Simulation summary

Q: What does r2SCAN give for orthorhombic Hf4FeN2 (space group Cmcm) (remark: the magnetic order is undecided)?
A: The magnetic moment is 0.00 μB/formula unit.